PBEsol+DMFT run on Co2PtNi (space group I4/mmm), under biaxial strain of -3% in the (100) plane finished: electronic specific heat coefficient = 75.64 mJ/(mol K²)
PBEsol+DMFT run on ScAu, (110) film, about 14 Å thick, with Ti for the outermost Sc finished: electronic specific heat coefficient = 13.362 mJ/(mol K²)
PBEsol+DMFT run on Nb15In (space group Pm-3m) finished: electronic specific heat coefficient = 49.20 mJ/(mol K²)
PBEsol+DMFT run on CoFe3N4 (space group Pc) finished: electronic specific heat coefficient = 14.336 mJ/(mol K²)
PBEsol+DMFT run on Pt2NiGa (space group P4/mmm), +2.25% [001]/[100] shear strain finished: electronic specific heat coefficient = 17.436 mJ/(mol K²)
PBEsol+DMFT run on ScTiPtGa (space group P4mm) finished: electronic specific heat coefficient = 9.472 mJ/(mol K²)
PBEsol+DMFT run on InVSe2 (space group P-6m2), (11-20) surface, thickness t = 6.6 Å finished: electronic specific heat coefficient = 9.136 mJ/(mol K²)
PBEsol+DMFT run on MoIrAl (space group Imma) finished: electronic specific heat coefficient = 5.091 mJ/(mol K²)
PBEsol+DMFT run on Sr2TiNbO6 (space group I4/m) finished: electronic specific heat coefficient = 8.03 mJ/(mol K²)
PBEsol+DMFT run on YNi2SiP (space group I4mm) finished: electronic specific heat coefficient = 5.345 mJ/(mol K²)
PBEsol+DMFT run on CoPt6In (space group P4/mmm), under biaxial strain of -1% in the (001) plane (remark: not the ground state) finished: electronic specific heat coefficient = 53.880 mJ/(mol K²)
PBEsol+DMFT run on TiPt3Al5 (space group Imm2) finished: electronic specific heat coefficient = 13.860 mJ/(mol K²)
PBEsol+DMFT run on L12 TiPd3 (space group Pm-3m) finished: electronic specific heat coefficient = 3.952 mJ/(mol K²)
PBEsol+DMFT run on Ti4V2CN (space group P-3m1) finished: electronic specific heat coefficient = 35.936 mJ/(mol K²)
PBEsol+DMFT run on ZrV2Mn (space group P4/mmm) finished: electronic specific heat coefficient = 12.300 mJ/(mol K²)
PBEsol+DMFT run on TaV2C2 (space group R-3m) finished: electronic specific heat coefficient = 7.660 mJ/(mol K²)